* La₂AgZn (Fm3̄m): r²SCAN shortest La–Ag bond length 3.28 angstrom, shortest La–Zn bond length 3.28 angstrom
* double perovskite La₂ZnIrO₆: r²SCAN shortest Ir–O bond length 2.00 angstrom, shortest Zn–O bond length 2.07 angstrom, shortest La–O bond length 2.41 angstrom
* CsYO2 (P63/mmc): r²SCAN shortest Y–O bond length 2.33 angstrom, shortest Cs–O bond length 3.07 angstrom
* Mg3CrHf2N6 (C2/m): r²SCAN shortest Cr–N bond length 2.10 angstrom, shortest Hf–N bond length 2.13 angstrom, shortest Mg–N bond length 2.16 angstrom